Calculated properties

AlZn2LiO4 (I-42m) by PBEsol → Debye temperature (elastic) 495.6 K
AlW (P4/nmm) by r2SCAN → Debye temperature (elastic) 432.3 K
BiLiRbCs (P21/m) by PBEsol → Debye temperature (elastic) 111.6 K
AlZr2N (R-3m) by r2SCAN → Debye temperature (elastic) 505.0 K
WMoO5 (Amm2) by PBEsol → Debye temperature (elastic) 528.0 K
K2AgAuO2 (C2/m) by r2SCAN → Debye temperature (elastic) 140.6 K
SrLiP (P4/nmm) by HISS+SOC → Debye temperature (elastic) 389.7 K
orthorhombic VInO4 by r2SCAN → Debye temperature (elastic) 434.6 K